Simulation summary

compound	symmetry	case	functional	remark	result
LiPb(11-20) on top of AgAlTe<sub>2</sub>(110)	-	-	r2SCAN+rVV10 with HSE06 band edges	this method failed a lab check: a barrier's change between two metals on one substrate	electron barrier 1.01 eV; hole barrier 0.95 eV
hexagonal ScInO<sub>3</sub>	P6<sub>3</sub>/mmc	-	r²SCAN	-	vibrational free energy (50 K) 64 meV/atom; vibrational free energy (100 K) 63 meV/atom; vibrational free energy (200 K) 54 meV/atom; vibrational free energy (298 K) 38 meV/atom; vibrational free energy (600 K) -48 meV/atom; vibrational free energy (1000 K) -218 meV/atom
rhombohedral Bi<sub>2</sub>SnSe<sub>4</sub>	R-3m	holes in the valence band	HSE06 with spin–orbit coupling	-	Seebeck coefficient at 600 K (doping 1e+18 per cm³) 57 μV/K; Seebeck coefficient at 600 K (doping 1e+19 per cm³) 341 μV/K; Seebeck coefficient at 600 K (doping 1e+20 per cm³) 290 μV/K; Seebeck coefficient at 600 K (doping 1e+21 per cm³) 124 μV/K
monoclinic Mg<sub>8</sub>Pt<sub>4</sub>Pd<sub>2</sub>LiZn	P2/m	-	PET-MAD-S 1.6 (machine-learned potential)	without LO-TO splitting	highest zone-center phonon 387 cm⁻¹